DFT results

Compound; Symmetry; System; Functional; Half the trace of the surface stress tensor (tensile positive) [N/m]
orthorhombic Ag₂CuF₄; #65; (111) facet, terminated by half a plane of Ag, with F beneath; r2SCAN; 0.8
tetragonal AgIn₃As₂S₂; #115; (001) facet, terminated by half a plane of Ag, with S beneath; r2SCAN+rVV10; 0.2
orthorhombic Sc₂Pt; #62; (100) facet, Sc-terminated, with Sc and Pt beneath; r2SCAN; 2.3
PtVO4; I41md; (100) surface, ending in O over PtVO2; r2SCAN; 2.4
D022 HfGa₃; -; (112) facet, HfGa₃-terminated, with HfGa₃ beneath; r2SCAN; 1.4
rock-salt americium antimonide; -; (110) facet, AmSb-terminated, with AmSb beneath; r2SCAN+rVV10; 0.4
TmZnSn2; P4/nmm; (100) surface, ending in TmZnSn2 over TmZnSn2; r2SCAN; 0.8
tetragonal Cs₃NiF₇; #127; (100) facet, Cs-terminated, with F beneath; r2SCAN+U; 0.2
trigonal BaLaPt₂Zn₂; #164; (101̄0) facet, terminated by Zn (out of PtZn), with Pt (out of PtZn) and BaLa beneath; r2SCAN; 1.2
β-yttrium trialuminide; #166; (0001) facet, Y-terminated, with 3 Al beneath; r2SCAN; 2.1
orthorhombic SrIr₂B₂; #70; (111) facet, Sr-terminated, with B beneath; r2SCAN; 1.8
tetragonal Ti₃Cu₄; #139; (110) facet, Ti₃Cu₄-terminated, with Ti₃Cu₄ beneath; r2SCAN; 2.1
Y3MgAgAu2Ga2; Amm2; (010) surface, ending in half a plane of YMgAg over Ga; r2SCAN; 1.2
B2 CoGa; #221; (110) facet, CoGa-terminated, with CoGa beneath; r2SCAN; 3.1
orthorhombic SrSn; #63; (110) facet, Sr-terminated, with Sn beneath; r2SCAN; 0.4
monoclinic CaBi₂RhO₆; #14; (010) facet, terminated by half a plane of O, with O, BiO, CaRh, BiO, O and 2 O beneath; r2SCAN; 0.6
orthorhombic Sr₃Fe₂O₅; #71; (011) facet, terminated by half a plane of Sr, with O, Sr and O beneath; r2SCAN+U; 1.0
orthorhombic Ba₂Pd₅Ge₄; #64; (010) facet, Pd-terminated, with Ba beneath; r2SCAN; 0.6
monoclinic Ca₄IrGa; #15; (010) facet, terminated by 2 Ca, with Ga beneath; r2SCAN; -0.1
beta′-Mg₉Si₅; -; (112̄3) facet, Si-terminated, with Mg₂Si₃, Si and Mg beneath; r2SCAN; 0.5
hexagonal Zr₅CuBi₃; #193; (0001) facet, terminated by half a plane of Zr₂Cu, with Zr₃Bi₃ beneath; r2SCAN; 1.8
V2P; Pnma; (210) surface, ending in P over V; r2SCAN; 2.6
Tb3Al2; P42/mnm; (100) surface, ending in half a plane of Tb over 2 Al; r2SCAN; 0.7
rock-salt yttrium bismuthide; #225; (111) facet, terminated by half a plane of Y, with Bi beneath; r2SCAN+rVV10; -0.6
RhAuIn4; P4/mmm; (001) surface, ending in half a plane of Au over 2 In; r2SCAN; 0.0
trigonal Mg₂NbRh₃; #164; (0001) facet, terminated by half a plane of Rh, with Mg beneath; r2SCAN; 1.7
CsCl-type SmCd; -; (110) facet, SmCd-terminated, with SmCd beneath; r2SCAN; 1.0
Ca2ZnAl3; Cm; (010) surface, ending in Ca2ZnAl3 over Ca2ZnAl3; r2SCAN; 0.9
tetragonal Ba₄AuGa; #123; (101) facet, terminated by 2 Ba, with AuGa beneath; r2SCAN+rVV10; -0.1
monoclinic La₆SbP₂Se₃; #12; (112̄) facet, La₆SbP₂Se₃-terminated, with La₆SbP₂Se₃ beneath; r2SCAN+rVV10; 1.0
monoclinic Sr₃Ga₂As₄; #15; (110) facet, terminated by half a plane of Sr, with As beneath; r2SCAN+rVV10; 0.4
tetragonal silver tetrafluoroaurate; #140; (112) facet, F-terminated, with 2 F beneath; r2SCAN; 0.1